Within HSE, the La–H complex (La_{Hf}–H_{i}) in monoclinic HfO2 (P21/c, No. 14) (remark: the host may rearrange around La_Hf–H_i(+2)) is found to have an ε(+/2+) − E_v of 0.25 eV and an E_c − ε(+/2+) of 5.44 eV.
A substitutional Co impurity at the Zr site (CoZr) in orthorhombic Zr2WO12P2 was studied in HSE (remark: further charges may be stable), where its ε(3-/2-) − E_v equals 5.12 eV and its E_c − ε(3-/2-) equals 0.15 eV.
O vacancy in Ca2PtSnO6 (P21/c) (site 4e at 0.14 0.2 0.45) was studied in DD-RSH-CAM, where its ε(2-/-) − E_v equals 3.51 eV and its E_c − ε(2-/-) equals 0.19 eV.
Within DD-RSH-CAM, a N monovacancy (VN) in Ba5Si2N6 (P212121, No. 19) (Wyckoff site 4a, x = 0.16, y = 0.74, z = 0.71) (remark: further charges may be stable) is found to have an ε(2+/3+) − E_v of 1.16 eV, an E_c − ε(2+/3+) of 1.68 eV, an ε(+/2+) − E_v of 1.50 eV and an E_c − ε(+/2+) of 1.34 eV.
Interstitial Mo (Mo_{i}) in MoSc6O12 (R-3, No. 148) was studied in HSE, where its ε(2+/3+) − E_v equals 3.42 eV and its E_c − ε(2+/3+) equals 0.37 eV.
Re on Si's site in 3C-SiC (F-43m) was studied in DD-RSH-CAM, where its ε(+/2+) − E_v equals 0.28 eV, its E_c − ε(+/2+) equals 2.18 eV, its ε(0/+) − E_v equals 2.20 eV and its E_c − ε(0/+) equals 0.25 eV.
Within r2SCAN+rVV10 with HSE06 band edges, S on As's site in Cs3AsS4 (Pnma) is found to have an ε(0/+) − E_v of 2.09 eV, an E_c − ε(0/+) of 1.39 eV, an ε(-/0) − E_v of 2.33 eV and an E_c − ε(-/0) of 1.14 eV.
H at an interstitial site (H_{i}) in ordered Mg0.8Zn0.2Se (R3m, No. 160) was studied in DD-RSH-CAM, where its ε(-/+) − E_v equals 2.36 eV and its E_c − ε(-/+) equals 1.65 eV.
Within DD-RSH-CAM, Li on Mg's site in post-perovskite MgGeO3 (Cmcm) (remark: further charges may be stable) is found to have an ε(-/0) − E_v of 1.92 eV and an E_c − ε(-/0) of 4.32 eV.
Within HSE, interstitial O (O_{i}) in Ti3Mg2O8 (P63mc, No. 186) is found to have an ε(+/3+) − E_v of 1.28 eV, an E_c − ε(+/3+) of 3.11 eV, an ε(0/+) − E_v of 1.76 eV and an E_c − ε(0/+) of 2.64 eV.
Within r2SCAN+rVV10 with HSE06 band edges, a Cd monovacancy (VCd) in ordered Mg0.2Cd0.8Se (I-4, No. 82) is found to have an ε(2-/-) − E_v of 1.10 eV and an E_c − ε(2-/-) of 0.84 eV.
Measurements on ZnO (wurtzite, P63mc) find a defect level below the conduction band of 63.2 meV (for In, donor, Zn site, liquid-helium temperature). A substitutional In impurity at the Zn site (InZn) in ZnO (P63mc, No. 186) (Wyck. 2b, frac. coords. 1/3 2/3 0.17) was studied in HSE, where its ε(0/+) − E_v equals 2.41 eV and its E_c − ε(0/+) equals 0.03 eV.
A Se monovacancy (VSe) in delta-GaSe (P63mc, No. 186) (Wyck. 2b, frac. coords. 1/3 2/3 0.61) was studied in r2SCAN+rVV10 with HSE06 band edges, where its ε(-/0) − E_v equals 1.04 eV, its E_c − ε(-/0) equals 0.82 eV, its ε(2-/-) − E_v equals 1.25 eV and its E_c − ε(2-/-) equals 0.61 eV.
Within r²SCAN, the O–Zn complex (ON–ZnAl) in wurtzite AlN (P63mc, No. 186) (remark: at or just beyond a band edge in HSE06) is found to have an ε(2-/0) − E_v of 5.03 eV.
Within HSE, a substitutional C impurity at the N site (CN) in ordered In0.5Ga0.5N (I-42d, No. 122) (remark: further charges may be stable) is found to have an ε(0/3+) − E_v of 0.25 eV, an E_c − ε(0/3+) of 1.25 eV, an ε(-/0) − E_v of 0.84 eV and an E_c − ε(-/0) of 0.66 eV.
A substitutional F impurity at the Se site (FSe) in ternary skutterudite Rh2Ge3Se3 (R-3, No. 148) (on the 18f position with (x, y, z) = (0.02, 0.19, 0.33)) was studied in r2SCAN with HSE06 band edges, where its ε(-/+) − E_v equals 0.61 eV and its E_c − ε(-/+) equals 0.36 eV.